Computed values

Q: What does r2SCAN+rVV10 give for La₂InTe (space group No. 123)?
A: The bulk modulus is 55 GPa.